First-principles data

With SCAN+rVV10, we obtain for ZnCsAs in P63/mmc a volume of 30.1 Å³ per atom.

Calculations on Na2WF6 in P42/mnm with r2SCAN+U yield an electron density of states mass of 15 m_e, an effective density of conduction states at 300 K of 1.5e+21 per cm³, a distance to the next conduction band of its spin of 0.00 eV, a distance to the conduction bottom of the other spin of 0.97 eV, a hole mass of 17 m_e and a hole density of states mass of 6.9 m_e.

Calculations on Ba2Au3Al4Sn in P-4m2 with r²SCAN yield a formation energy of -0.59 eV per atom.

With r²SCAN, we obtain for TlReF6 in C2/m a mean spins with what they induce (Re) of 2 μB.

Calculations on AcSI in R-3m with r2SCAN+rVV10 yield a rms displacement along one axis at 0 K (Ac) of 0.034 Å, a rms displacement along one axis at 0 K (S) of 0.052 Å and a rms displacement along one axis at 0 K (I) of 0.046 Å.

With DD-RSH-CAM, we obtain for Si substituting for Ga (Si_Ga) in GaCdSbSe in R3m a transition level above valence band (+1/0) of 1.14 eV and a transition level below conduction band (+1/0) of 0.00 eV.

With r²SCAN, we obtain for HfBaGe2O7 in C2 (temperature: 600 K) a median free path (heat carriers) of 8.5 nm, a median speed (heat carriers) of 2.7 km/s and a median lifetime (heat carriers) of 2.9 ps.

With r2SCAN+U, we obtain for CoNb3(PO4)6 in P1 a magnetisation of 0.098 T.

With r²SCAN, we obtain for In3PdSr3 in C2/m an electrons per atom (filled shells, Pd 4d) of 9.5, a band centre from the Fermi level (filled shells, Pd 4d) of -2.96 eV, an electrons per atom (filled shells, In 5s) of 1.5, a band centre from the Fermi level (filled shells, In 5s) of -5.28 eV, an electrons per atom (filled shells, In 5p) of 2.6 and a band centre from the Fermi level (filled shells, In 5p) of -1.56 eV.

Calculations on Ta6Th2O19 in P63/mcm with HSE yield a calculated band gap of 4.82 eV.

With r²SCAN, we obtain for a neutral Sc vacancy in Sc6FeTe2 in P-62m (site 3f at 0.39 0 0, Sc-rich) a formation energy of 1.32 eV.

Calculations on a random mixed crystal of Ni0.75Cu2.25Pt in Pm-3m with r²SCAN yield a formation energy of -0.11 eV per atom.

Calculations on Ca3Au4Sn2 in C2/m with r²SCAN yield a unscreened plasma energy of free electrons of 4.08 eV, a least unscreened plasma energy over polarisations of 2.88 eV, a lowest plasmon of 11.48 eV, a plasmonic quality −ε1/ε2 at 633 nm of 0.18, a sunlight absorbed by an opaque piece of 41 % and a daylight through a 10 nm film of 29 %.

Calculations on S substituting for O in Fr2WOCl5 in I4mm (1 in 4) with HSE (remark: doubtful: it includes the strain energy of another functional's geometry) yield a substitution energy of 2.48 eV.

With DFT-LDA, we obtain for 9R-barium ruthenate (under uniaxial strain of -0.75% in the [1-100] direction) a density of states within about 0.4 eV of the Fermi level of 0.602 states/eV per atom.

Calculations on BiLiK2 in Cmcm with optB86b-vdW yield a calculated band gap of 0.45 eV.

With r2SCAN+U, we obtain for AlNiAgF6 in P-31c an electrons per atom (filled shells, F 2p) of 5.7 and a band centre from the valence band top (filled shells, F 2p) of -4.62 eV.

Calculations on CuYGeSe3 in Cmcm with r2SCAN shifted to the HSE06 gap yield a refractive index at 589 nm (along a) of 4.32, a refractive index at 589 nm (along b) of 3.52 and a refractive index at 589 nm (along c) of 3.60.

Calculations on In2CaF8 in C2/m with r²SCAN yield a volume of 11.6 Å³ per atom.

Calculations on BiHfTi2 in P4/mmm (fixed Ti2TaBi cell) with r²SCAN (remark: without LO-TO splitting) yield a highest zone-center phonon frequency of 236 cm⁻¹.

Calculations on Ba2S3 in Cm with r2SCAN+rVV10 yield a nearest neighbours (S–S) of 2.12 Å and a nearest neighbours (Ba–S) of 3.11 Å.

With r2SCAN+rVV10, we obtain for a ZnCuAgSiTe4(110) slab in I-4 (top layer half a layer of AgCuTe2, then Te) an outer atoms move out from slab middle (Te) of 0.04 Å, an outer atoms move out from slab middle (Cu) of -1.97 Å and an outer atoms move out from slab middle (Ag) of -0.60 Å.

With r²SCAN, we obtain for Ti2Ni9Pd in P4/mmm a unscreened plasma energy of free electrons of 3.41 eV, a least unscreened plasma energy over polarisations of 1.99 eV, a lowest plasmon of 10.76 eV, a plasmonic quality −ε1/ε2 at 633 nm of 0.11, a sunlight absorbed by an opaque piece of 34 % and a daylight through a 10 nm film of 13 %.

Calculations on WTiCrO6 in P42nm with r2SCAN+U and HSE06 yield a highest polar longitudinal frequency of 801 cm-1.

With DD-RSH-CAM, we obtain for a native Ca interstitial (Ca_i) in Ca8SrAs6 in R-3 (remark: further charges may be stable) a transition level above valence band (+2/+1) of 2.09 eV, a transition level below conduction band (+2/+1) of 0.24 eV, a transition level above valence band (+1/0) of 2.27 eV and a transition level below conduction band (+1/0) of 0.06 eV.

Calculations on Sc3CoGa in Fmmm with r²SCAN yield a formation energy of -0.34 eV per atom.

With r²SCAN, we obtain for CrB-type RuTh an absorption of a small sphere in water (400 to 700 nm) of 9.8 μm²/μm³ and an absorption of a small sphere in water (700 to 1350 nm) of 3.3 μm²/μm³.

Calculations on Pb2CGe in Fmm2 with BEEF-vdW yield a formation energy of 0.61 eV per atom.

With r²SCAN, we obtain for the (10-3) surface of Bi6FeNb3O18 in P1 (remark: perhaps lowered by a distortion) a surface energy of 0.85 J/m².

With r2SCAN+rVV10 shifted to the HSE06 gap, we obtain for PtRbCsTe2 in Imm2 a refractive index at 589 nm (along a) of 3.41, a refractive index at 589 nm (along b) of 2.83 and a refractive index at 589 nm (along c) of 2.24.

Calculations on Ga3Pt6CoLi2 in I4/mmm with r²SCAN yield a density of 14.60 g/cm³, an energy above competing phases of 4 meV/atom, a cohesive energy of 4.88 eV/atom and a states at Fermi level of 0.18 per eV per atom.

Calculations on Si substituting for Ga (Si_Ga) in GaYBa2Te5 in Cmc21 with r2SCAN+rVV10 with HSE06 band edges (remark: further charges may be stable) yield a unpaired electrons (charge +1) of 0.00 and a unpaired electrons (charge 0) of 1.